1. ScPd₆In₅ (Cmmm): r²SCAN energy above hull 4 meV/atom, cohesive energy 4.06 eV/atom, states at Fermi level 0.33 per eV per atom, unenhanced Sommerfeld coefficient 9.4 mJ/(mol K²), density 9.98 g/cm³
2. MnInCr₄S₈ (F-43m): r²SCAN energy above hull 11 meV/atom, cohesive energy 4.10 eV/atom, states at Fermi level 0.34 per eV per atom, unenhanced Sommerfeld coefficient 11.2 mJ/(mol K²), density 3.96 g/cm³
3. Ag₂AuBr₆ (P2₁/c): r²SCAN+rVV10 energy above hull 24 meV/atom, cohesive energy 2.39 eV/atom, states at Fermi level 0.31 per eV per atom, unenhanced Sommerfeld coefficient 6.66 mJ/(mol K²), density 5.89 g/cm³, formation energy with spin-orbit coupling -0.274 eV/atom
4. ScMn₅Al₇ (Imm2): r²SCAN energy above hull 74 meV/atom, cohesive energy 3.78 eV/atom, states at Fermi level 0.52 per eV per atom, unenhanced Sommerfeld coefficient 16.0 mJ/(mol K²), density 4.30 g/cm³